DFT-r2SCAN predicts that Pd2ZnAl (space group P4/mmm, no. 123) has a bandwidth of hyperbolic dispersion of 0.00 eV and an average interband ε₂ between 800 and 2500 nm of 14.
DFT-PBEsol predicts that Nb2Cr3Mo (space group R-3m, no. 166) (+1% biaxial strain parallel to (0001)) has a min. optical phonon freq. at Γ (imag. as negative) of 158.7 cm⁻¹.
DFT-r2SCAN predicts that BaY2Si3O10 (space group P21/m) has a Fröhlich polaron constant α of conduction electrons of 2.65, an electron polaron binding energy of 153 meV, an electron polaron mass of 0.81 m_e and a mean longitudinal optical phonon energy of 56 meV.
DFT-r2SCAN gives TiNi4P2 (space group P42/mnm, no. 136) a bulk modulus K of 208 GPa.
DFT-PBEsol predicts that a V(Zr)× center in ZrCuSi2 (space group P4/nmm, no. 129) (32 atoms per supercell, pure elements as reference) has an energy of formation of 4.86 eV.
r2SCAN+rVV10 predicts that CoTa2S5 (space group Cmcm, no. 63) has a ρ × λ (worst axis) of 519 ×10⁻¹⁶ Ω m².
DFT-r2SCAN predicts that CuInTiSe2S (space group Cmcm, no. 63) has an EFG Vzz (Se) of 4.96 ×10²¹ V/m², an asymmetry parameter η of the Se EFG tensor of 0.25, an EFG Vzz (S) of -0.60 ×10²¹ V/m², an asymmetry parameter η of the S EFG tensor of 0.20, a size of the S NMR quadrupolar coupling CQ of 1.00 MHz and a highest nuclear quadrupole resonance frequency of sulfur of 0.504 MHz.
DFT-r2SCAN gives Li2PtGa (space group F-43m, no. 216) an average Bader volume of Li of 3.3 Å³, an average Bader volume of Pt of 30.4 Å³ and an average Bader volume of Ga of 17.4 Å³.
DFT-r2SCAN gives KCaPdF6 (space group Imma, no. 74) an average spin moment per Pd atom including induced moments of 1 Bohr magnetons.
DFT-r2SCAN predicts that Ba6In2O (space group Fm-3m) has an elastic constant C11 of 33.0 GPa, an elastic constant C12 of 15.6 GPa and an elastic constant C44 of 12.9 GPa.
DFT-r2SCAN predicts that Mg2HfZn9 (space group R-3m, no. 166) has an intensity reflection coefficient at 450 nm of 62 %, an intensity reflection coefficient at 550 nm of 61 %, an intensity reflection coefficient at 633 nm of 58 % and an intensity reflection coefficient at 650 nm of 59 %.
r2SCAN+rVV10 with HSE06 band edges gives a H(i) center in NbSe2Cl2 (space group P-1, no. 2) a (+1/0) charge transition level above the VBM of 0.23 eV, a (+1/0) charge transition level below the CBM of 1.65 eV, a (0/-1) charge transition level above the VBM of 0.83 eV and a (0/-1) charge transition level below the CBM of 1.05 eV.
r2SCAN+rVV10 gives Pb2RuCl8 (space group C2/m, no. 12) a total magnetic moment per atom of 0.00 μ_B/atom.
DFT-HSE06 predicts that Te substituting for Bi in Cu2BiO4 (space group C2/c) (1 in 4) has a DOS within ~0.4 eV of EF of 0.096 states/eV per atom, a spin polarisation near the Fermi level of 71.54 %, a net spin magnetic moment per cell of 5 Bohr magnetons and a highest spin moment of any atom of 0.713 Bohr magnetons.
DD-r2SCANH gives a V(Mg)× center (site 2 of 2) in Mg2AgInS4 (space group Cm, no. 8) (simulation box of 32 atoms) a calculated HOMO-LUMO energy gap ΔEHL of 0.000 eV.
DFT-HSE06 predicts that a neutral Ca vacancy (4-fold site) in BaCa2Au2 (space group Cmc21) (30-atom cell, from the pure elements) (remark: doubtful: it includes the strain energy of another functional's geometry) has an energy of formation of 1.09 eV.